First-principles data

FeSiB in Cmcm, double counting: fixed, bands: r2scan, kelvin: 600 by r2SCAN+DMFT at 600 K with a fixed double counting, paramagnetic -> PM-state E<sub>gap</sub> (DMFT) 0.0 eV
VTiN<sub>2</sub> in I4<sub>1</sub>/amd by PBEsol+DMFT at 600 K with a fixed double counting, paramagnetic -> PM-state E<sub>gap</sub> (DMFT) 0.0 eV, DMFT quasiparticle mass enhancement m*/m<sub>b</sub> 1.89, DMFT Sommerfeld coefficient per mole of formula units 12.5 mJ/(mol K²), largest DMFT instantaneous on-site magnetic moment (z component) 1.91 Bohr magnetons, largest dynamically screened local magnetic moment along a single axis in the paramagnetic phase (DMFT) 0.83 Bohr magnetons
RuSb<sub>2</sub>O<sub>6</sub> in P4<sub>2</sub>/mnm, double counting: following, bands: r2scan, kelvin: 600 by r2SCAN+DMFT at 600 K, paramagnetic -> PM-state E<sub>gap</sub> (DMFT) 0.0 eV, largest dynamically screened local magnetic moment along a single axis in the paramagnetic phase (DMFT) 0.14 Bohr magnetons, largest DMFT instantaneous on-site magnetic moment (z component) 0.93 Bohr magnetons
Co<sub>2</sub>Fe<sub>4</sub>Li<sub>5</sub>As<sub>6</sub> in Pmm2 by PBEsol+DMFT at 600 K with a fixed double counting, paramagnetic -> PM-state E<sub>gap</sub> (DMFT) 0.0 eV, DMFT quasiparticle mass enhancement m*/m<sub>b</sub> 2.27, DMFT Sommerfeld coefficient per mole of formula units 34.7 mJ/(mol K²), largest DMFT instantaneous on-site magnetic moment (z component) 2.26 Bohr magnetons, largest dynamically screened local magnetic moment along a single axis in the paramagnetic phase (DMFT) 1.38 Bohr magnetons